We ran r2SCAN meta-GGA on the lanthanum yttrium nitride LaYN₂ (P4/mmm, #123) and found that its volume of the unit cell (4 atoms) is 67.08 Å³.